Computed values

| Formula | Symmetry | Method | Result |
|---|---|---|---|
| ScRhCuZn | I-4m2 | r²SCAN | electric field gradient V<sub>zz</sub> at Cu 2.19 ×10²¹ V/m²; EFG asymmetry (Cu) 0.00; magnitude of e²qQ/h at the Cu site 11.6 MHz; frequency of the uppermost Cu NQR line 5.82 MHz; electric field gradient V<sub>zz</sub> at Zn -2.13 ×10²¹ V/m²; EFG asymmetry (Zn) 0.00 |
| IrZn<sub>2</sub> | Cmcm | r²SCAN | reflectivity at 450 nm 47 %; reflectivity at 550 nm 53 %; reflectivity at 633 nm 56 %; reflectivity at 650 nm 56 % |